When In2CrO5 (Pnma) is calculated with r2SCANh, the r2SCANh band gap is 1.24 eV and the difference between the direct and fundamental band gaps (r2SCANh) is 0.07 eV.